Computed values

At the r2SCAN level, In2O(PO4) (No. 2) shows an electron mass (at 11° from b) of 0.36 m_e, an electron mass (at 13° from a) of 0.71 m_e and an electron mass (at 17° from the normal to the ab plane) of 3.6 m_e. At the r2SCAN level, Mn3OsB (P4mm) shows a density of 10.10 g/cm³, an energy above competing phases of 459 meV/atom, a cohesive energy of 4.60 eV/atom and a states at Fermi level of 0.52 per eV per atom. According to r2SCAN, Co2PtSe4 (No. 227) has an elastic constant (C11) of 147 GPa, an elastic constant (C12) of 105 GPa and an elastic constant (C44) of 39.8 GPa. According to DD-r2SCANH with spin-orbit coupling, half-Heusler LiCdP (No. 216) has an excess of the least direct gap over the band gap by DD-r2SCANH of 0.00 eV. According to PBEsol, CrGa2 (No. 191) (remark: without LO-TO splitting) has a top optical phonon of 250 cm⁻¹. At the r2SCAN + SOC level, negative charge carriers (e⁻) in Bi2Te3 (No. 160) (remark: The undoped crystal's own electrons and holes change the coefficient by 10 μV/K or more up to 10¹⁸ per cm³ at 300 K, up to 10¹⁹ at 600 K and up to 10²⁰ at 900 K, and the second set's often at heavier doping and lower temperature too. Those values hang on the gap, and on giving electrons and holes the same relaxation time. r2SCAN usually makes a gap too narrow. HSE06 gives these bands a gap of 0.25 eV) shows a Seebeck coefficient at 900 K (doping 1e+18 per cm³) of -53 μV/K, a Seebeck coefficient at 900 K (doping 1e+19 per cm³) of -79 μV/K and a Seebeck coefficient at 900 K (doping 1e+20 per cm³) of -138 μV/K. According to r2SCAN, Ca2AgZnF8 (No. 2) has an energy above hull of 54 meV/atom, a cohesive energy of 4.35 eV/atom and a density of 4.29 g/cm³. At the r2SCAN+U level, the (01-1) surface plane of MgV4O10 (No. 2) (terminated by VO over O) shows a surface energy of 0.68 J/m². According to r2SCAN+rVV10, Rb4Au2SbP (No. 38) has an electron density of states mass of 0.44 m_e, an effective density of conduction states at 300 K of 7.4e+18 per cm³, a distance to the next conduction band of 0.45 eV, a hole mass of 1.9 m_e, a hole density of states mass of 1.8 m_e and an effective density of valence states at 300 K of 5.8e+19 per cm³. At the r2SCAN level, Ba4Hf3TiO12 (No. 38) shows a vibrational free energy (50 K) of 54 meV/atom, a vibrational free energy (100 K) of 51 meV/atom, a vibrational free energy (200 K) of 39 meV/atom, a vibrational free energy (298 K) of 17 meV/atom, a vibrational free energy (600 K) of -87 meV/atom and a vibrational free energy (1000 K) of -281 meV/atom. At the r2SCAN with HSE06 band edges level, Si on Al's site in Al4GeO8 (C2/m) (site 4i at 0.46 0 0.29, in the growth that favours it most) (remark: further charges may be stable) shows a formation energy with Fermi level at valence band top (charge +1) of -2.61 eV and a formation energy with Fermi level at valence band top (charge -1) of 8.68 eV. At the r2SCAN level, RuRh2Pd2 (No. 164) shows a field gradient Vzz (Pd) of -0.33 ×10²¹ V/m², a field gradient's asymmetry (Pd) of 0.00, a quadrupole coupling size (Pd) of 5.21 MHz and a highest NQR line (Pd) of 1.56 MHz. According to r2SCAN+rVV10 shifted to the HSE06 gap, monoclinic CsSnCl3 has an onset of direct absorption at 1 per μm of 3.61 eV, a calculated onset above band gap of 0.00 eV, an onset of direct absorption at 10 per μm of 3.91 eV, a direct absorption at 589 nm of 0.00 per μm and an efficiency of an ideal solar cell 0.5 μm thick by direct absorption of 0.8 %. At the HSE06 + SOC level, negative charge carriers (e⁻) in K3Na(SO4)2 (No. 164) shows a highest power factor over relaxation time (300 K) of 3.0 ×10¹⁰ W/(m K² s), a highest power factor over relaxation time (600 K) of 8.3 ×10¹⁰ W/(m K² s) and a highest power factor over relaxation time (900 K) of 15 ×10¹⁰ W/(m K² s). According to r2SCAN, Sr3Ca3SnS8 (No. 166) (uniaxially strained by +3% along [11-20]) (remark: without LO-TO splitting) has a top optical phonon of 272 cm⁻¹. According to r2SCAN+U+rVV10, CoAsO4 (No. 12) has an electron mass within layers of 0.92 m_e, an electron density of states mass of 1.6 m_e, an effective density of conduction states at 300 K of 5.1e+19 per cm³, a distance to the next conduction band of 0.88 eV, a hole mass of 3.2 m_e and a hole mass within layers of 2.6 m_e. At the r2SCAN level, V5Al (No. 65) shows a bulk modulus of 145 GPa. At the r2SCAN level, Ba4SnF10 (No. 87) (remark: has imaginary modes; without LO-TO splitting) shows a top optical phonon of 309 cm⁻¹. At the r2SCAN level, TmNiAl4 (No. 63) shows a reflectance (450 nm) of 59 %, a reflectance (550 nm) of 58 %, a reflectance (633 nm) of 57 % and a reflectance (650 nm) of 57 %. At the r2SCAN level, HfZr2Zn2 (No. 127) shows a quadrupole coupling size (Zr) of 25.1 MHz, a highest NQR line (Zr) of 7.16 MHz, a field gradient Vzz (Zn) of 5.06 ×10²¹ V/m², a field gradient's asymmetry (Zn) of 0.05, a quadrupole coupling size (Zn) of 14.9 MHz and a highest NQR line (Zn) of 4.48 MHz. According to r2SCAN+U+rVV10, Cs6Fe3Br14 (No. 1) has an electron mass (along a) of 4.3 m_e. According to r2SCAN, Ag5ZnGa6 (No. 12) has a mean Bader charge (Ag) of -0.18 e, a mean Bader charge (Zn) of 0.17 e and a mean Bader charge (Ga) of 0.12 e. At the r2SCAN level, RbSn2(AsO4)3 (R-3c) shows a mean Bader basin volume (Rb) of 26.6 Å³, a mean Bader basin volume (Sn) of 9.6 Å³, a mean Bader basin volume (As) of 7.7 Å³ and a mean Bader basin volume (O) of 16.8 Å³. At the r2SCAN with HSE06 band edges level, Si on S's site in HP2-SiS2 (P21/c) (site 4e at 0.41 0.14 0.58) shows a unpaired electrons (charge +2) of 0.00, a unpaired electrons (charge +1) of 1, a unpaired electrons (charge 0) of 0.00 and a unpaired electrons (charge -1) of 1. At the r2SCAN with HSE06's shift level, amorphous Se69As31 (remark: a learned potential made the glass) shows a refractive index at 1550 nm of 2.814. According to r2SCAN, Ba3RuO7 (No. 127) has an electrons per atom (filled shells, Ba 5p) of 5.9, a band centre from the Fermi level (filled shells, Ba 5p) of -11.01 eV, an electrons per atom (filled shells, Ru 4d) of 5.2, a band centre from the Fermi level (filled shells, Ru 4d) of -5.99 eV, an electrons per atom (filled shells, O 2p) of 5.0 and a band centre from the Fermi level (filled shells, O 2p) of -2.29 eV. At the r2SCAN+rVV10 level, the tetragonal TiGa3(001)/cubic Cu3NbS4(110) interface, coincidence cell 3 (remark: this method failed a lab check: work of separation) shows a work of separation of 1.55 J/m². At the r2SCAN level, Ca2IrN2 (No. 139) shows an interband ε2 (3 eV) of 8.3 and an interband ε2 (5 eV) of 3.2. According to r2SCAN+rVV10, FeGeTe3 (No. 36) has a density of 6.31 g/cm³, an energy above competing phases of 76 meV/atom, a cohesive energy of 3.31 eV/atom and a states at Fermi level of 0.31 per eV per atom. According to r2SCAN+rVV10, Rb2TlNbCl6 (No. 87) has a hole mass (in the ab plane) of 27 m_e and a hole mass (along c) of 12 m_e. According to r2SCAN, MnCo2Ga3 (No. 123) has a bulk modulus of 129 GPa. According to r2SCAN, Gd2MgTl (Fm-3m) has an electrons per atom (filled shells, Tl 6p) of 2.6 and a band centre from the Fermi level (filled shells, Tl 6p) of -1.75 eV.